Calculations on Sr3SSe2 (P-3m1) with HISS yield a me* of 0.39 m_0.

Calculations on TiAg2 intermetallic (P4/nmm) with HSE yield a bulk modulus B of 98 GPa.

Calculations on ScRhNiCu (F-43m) with BLYP yield an atomic volume of 14.8 Å³ per atom.

Calculations on bismuth tungsten oxide (Bi14WO24) (I4/m) with r²SCAN yield a minimum tungsten–oxygen bond distance d_min of 1.86 angstrom and a minimum bismuth–oxygen bond distance d_min of 2.08 angstrom.

With r²SCAN, we obtain for Mg2CuIn2 (Ibam) an absolute value of the nuclear quadrupole coupling constant of copper of 12.5 MHz, a highest-frequency Cu NQR line of 7.02 MHz, a Vzz(In) of -9.81 ×10²¹ V/m², an EFG asymmetry (In) of 0.92, an absolute value of the nuclear quadrupole coupling constant of indium of 183 MHz and a highest-frequency In NQR line of 28.3 MHz.

Calculations on the (101) surface of scandium zirconium nitride (Sc4ZrN4) (I4/m) (11.4 Å film) with r²SCAN yield a DOS within ~0.2 eV of EF of 0.365 states/eV per atom.

With r²SCAN, we obtain for La3Ag2Au4 (C2/m) a ΔEf of -0.71 eV/atom.

With r2SCAN+U, we obtain for Cu2V3Sb(PO4)6 (P1) a calculated density of 3.61 g/cc.